DFT results

According to r2SCAN+rVV10, Sm2K3SbTe6 (space group C2/m) has a cell volume per atom of 35.8 Å³ per atom.
At the DFT (r2SCAN) level, CdAsS2Br (space group C2/m) shows a cell volume per atom of 24.2 Å³ per atom.
According to vdW-DF2, BaHOBr (space group P63mc) has a cell volume per atom of 25.2 Å³ per atom.
According to PET-OMat-S (machine-learned potential), CdGdAsO (space group P4/nmm) (-0.8% equibiaxial strain in (001)) has a cell volume per atom of 19.7 Å³ per atom.